1. rhombohedral HfP₂S₆ (R3): r2SCAN+rVV10 barrier to sliding 1.19 meV/Å², barrier to sliding, at the harder gap if there are two 1.19 meV/Å²
2. monoclinic Sb₂Se₃ (P2₁/c): r2SCAN+D4 barrier to sliding 5.03 meV/Å², barrier to sliding, at the harder gap if there are two 5.03 meV/Å²